First-principles data

Task: estimate the DFT (r2SCAN) result for Tb2W2C3 [C2/m].
Answer: unit cell volume 208.2 Å³ and number of formula units Z 2

Task: estimate the DFT (r2SCAN) result for Ca2BiO4 [Pbam].
Answer: unit cell volume (14 atoms) 200.2 Å³

Task: estimate the DFT-PBE result for PtNa3O2 [P4_2/mnm, No. 136].
Answer: unit cell volume (12 atoms) 206.5 Å³

Q: What does DFT-PBEsol give for Al3GaAsP3 [P3m1, No. 156]?
A: The unit cell volume (8 atoms) is 167.7 Å³.

Q: What does DFT (r2SCAN) give for Sn2CaO5 [Cmcm, No. 63]?
A: The unit cell volume (Z = 4) is 456.0 Å³.

Task: estimate the DFT-PBE result for Al2YInN4 [P-42m, No. 111].
Answer: unit cell volume 109.0 Å³, number of atoms in the cell 8 and volume per atom 13.63 Å³

Q: What does hybrid DFT (HSE06) give for Au2AgSn3In2 [P-4m2]?
A: The unit cell volume (Z = 1) is 180.8 Å³ and the volume per atom is 22.59 Å³.

Task: estimate the r2SCAN-L result for RuKO3 [P4/mmm, No. 123].
Answer: unit cell volume 58.98 Å³ and number of formula units Z 1

Task: estimate the DFT-PBE result for BiPd2Sb [P-6m2, No. 187].
Answer: unit cell volume 88.81 Å³ and number of formula units Z 1

Task: estimate the DFT-PBE result for Pt3Ir4Os4Ta5 [P-42m, No. 111].
Answer: unit cell volume (Z = 1) 248.2 Å³

Task: estimate the DFT (r2SCAN) result for scandium monoselenide [P6_3/mmc, No. 194].
Answer: unit cell volume 163.0 Å³ and number of atoms in the cell 8

Task: estimate the r2SCAN+rVV10 result for BiMg3As2P [Pnma, No. 62].
Answer: unit cell volume 696.9 Å³ and number of formula units Z 4

Q: What does SCAN+rVV10 give for Li2KSeCl [I4mm, No. 107]?
A: The unit cell volume (Z = 2) is 223.8 Å³.

Task: estimate the r2SCAN+rVV10 result for Al2BaSb2O7 [R32, No. 155].
Answer: unit cell volume (hexagonal axes, 36 atoms) 611.3 Å³

Task: estimate the SevenNet-0 (machine-learned potential) result for β-trisilicon tetranitride.
Answer: unit cell volume (Z = 2) 148.9 Å³

Task: estimate the rVV10 result for C4HN5 [P21/c].
Answer: unit cell volume 489.5 Å³ and number of atoms in the cell 40

Task: estimate the PET-MAD-S 1.6 (machine-learned potential) result for CdBa2P2 [Cmc2_1, No. 36].
Answer: unit cell volume (Z = 4) 613.2 Å³

Q: What does DFT (r2SCAN) give for Zr2AuHg [Fmmm]?
A: The unit cell volume is 324.9 Å³, the number of atoms in the cell is 16 and the volume per atom is 20.30 Å³.

Task: estimate the DFT (r2SCAN) result for Ni3CoSi8 [Cmmm, No. 65].
Answer: unit cell volume 306.0 Å³, number of formula units Z 2 and volume per atom 12.75 Å³

Task: estimate the DFT (r2SCAN) result for CuTi2Zr3 [P4/mmm, No. 123].
Answer: unit cell volume 115.9 Å³, number of atoms in the cell 6 and volume per atom 19.32 Å³

Q: What does DFT-PBEsol give for cadmium(II) selenide [P3_121, No. 152] (remark: doubtful)?
A: The unit cell volume is 150.1 Å³ and the number of formula units Z is 3.

Task: estimate the r2SCAN+rVV10 result for In3Cs2 [I4/mmm, No. 139].
Answer: unit cell volume (Z = 4) 787.8 Å³

Q: What does DFT-PBEsol give for Zn2HfSiO6 [R3]?
A: The unit cell volume (hexagonal axes) is 304.2 Å³, the number of atoms in the cell is 30 and the volume per atom is 10.14 Å³.

Q: What does r2SCAN+rVV10 give for AgCsCl2 [I-4m2, No. 119]?
A: The unit cell volume is 237.9 Å³, the number of atoms in the cell is 8 and the volume per atom is 29.74 Å³.